With DFT (PBEsol), we obtain for TaCu3 in P-6m2 a volume of the conventional unit cell of 53.36 Å³, a number of formula units Z of 1 and a volume per atom of 13.34 Å³.